DFT results

## Cs3CuTeS9 in Cmce
r²SCAN + SOC results
spin splitting of the valence band: 0.00 meV
valence-band spin-splitting strength α<sub>v</sub>: 0.00 eV Å
energy separation of the spin-split conduction bands: 0.00 meV
conduction band spin splitting parameter α<sub>c</sub>: 0.00 eV Å

## 3R-MoSeS
r²SCAN + SOC results
spin splitting of the valence band: 0.00 meV
energy separation of the spin-split conduction bands: 37 meV